Calculated properties

* InGaAsP (R3m): r2SCAN+rVV10 volume of the unit cell (hexagonal axes, 12 atoms) 287.9 Å³
* Hf6C (P-31m): r2SCAN+SOC volume of the unit cell 140.7 Å³, number of formula units Z 1
* SnSi2O6 (C222): rigid-ion Morse (force field) volume of the unit cell (18 atoms) 302.6 Å³, volume per atom 16.81 Å³
* PtNiSi (F-43m): MACE-MPA-0 (machine-learned potential) volume of the unit cell 177.5 Å³, number of atoms in the cell 12
* ε-Fe2N-type V2C: AM05 volume of the unit cell 95.79 Å³, number of formula units Z 3, volume per atom 10.64 Å³
* chalcopyrite ZnSiP2 (I-42d): PET-OMat-S+D3(BJ) (machine-learned potential) volume of the unit cell (Z = 4) 298.0 Å³
* Cd5MgSe3Te3 (P3m1): DFT-r2SCAN volume of the unit cell 380.2 Å³, number of atoms in the cell 12
* Co3OF5 (Amm2): r2SCAN+U volume of the unit cell (Z = 4) 405.7 Å³, volume per atom 11.27 Å³
* FeCoSe3 (Cmc21): DFT-r2SCAN volume of the unit cell 315.4 Å³, number of formula units Z 4
* YCu (R-3m): DFT-PBEsol volume of the unit cell (hexagonal axes) 120.5 Å³, number of atoms in the cell 6, volume per atom 20.08 Å³
* Y6In2C (Fm-3m): DFT-r2SCAN volume of the unit cell 944.4 Å³, number of atoms in the cell 36
* LiAl5S4Se4 (P-42m): DFT-HSE06 volume of the unit cell (Z = 1) 318.8 Å³
* Rb2LiGaF6 (R-3m): DFT-r2SCAN volume of the unit cell (hexagonal axes) 838.2 Å³, number of atoms in the cell 60
* Zr4CoNiP2 (Pm): DFT-r2SCAN volume of the unit cell 133.7 Å³, number of atoms in the cell 8
* SrAl2PbO6 (P4/mmm): DFT-r2SCAN volume of the unit cell (10 atoms) 107.2 Å³
* Na2RaBa2HgAs2S2 (P-3m1): DFT-r2SCAN volume of the unit cell 322.6 Å³, number of formula units Z 1, volume per atom 32.26 Å³